Calculated properties

* monoclinic ZrO2 [P21/c, monoclinic], Cl on the O site next to Ta on the Zr site: PBE0 metastable trap level E_t − E_v (1-/0) 5.46 eV, metastable trap level E_t − E_v (2-/1-) 5.38 eV
* wurtzite AlN [P63mc], Mg on Al's site next to a vacancy of Al: HSE (remark: Mg_Al–v_Al(+2) can rearrange into a lower defect; the host may rearrange around Mg_Al–v_Al(+2); Mg_Al–v_Al can rearrange into a lower defect) metastable trap level E_t − E_v (1+/2+) 0.39 eV, metastable trap depth E_c − E_t (1+/2+) 5.21 eV
* C [Fd-3m], P on C's site next to interstitial C: r²SCAN (remark: P_C–C_i(+1) is lower with its parts further apart; P_C–C_i(0) is lower with its parts further apart) metastable trap level E_t − E_v (0/1+) 1.72 eV
* B1 MgO, N on the O site next to a vacancy on the O sublattice: r²SCAN (remark: N_O–v_O(+5) may not be converged) metastable trap level E_t − E_v (4+/5+) -0.88 eV